Simulation summary

Q: What does r2SCAN with spin–orbit coupling give for electrons in pseudowollastonite-type barium germanate (space group C2/c, #15)?
A: The (S²σ/τ)_max at T = 300 K is 2.8 ×10¹⁰ W/(m K² s), the (S²σ/τ)_max at T = 600 K is 7.8 ×10¹⁰ W/(m K² s) and the (S²σ/τ)_max at T = 900 K is 14 ×10¹⁰ W/(m K² s).

Task: estimate the HSE06 with spin–orbit coupling result for electrons in monoclinic Cu$_{2}$HgGeSe$_{3}$S (space group Cm, #8).
Answer: (S²σ/τ)_max at T = 300 K 1.8 ×10¹⁰ W/(m K² s), (S²σ/τ)_max at T = 600 K 7.3 ×10¹⁰ W/(m K² s) and (S²σ/τ)_max at T = 900 K 16 ×10¹⁰ W/(m K² s)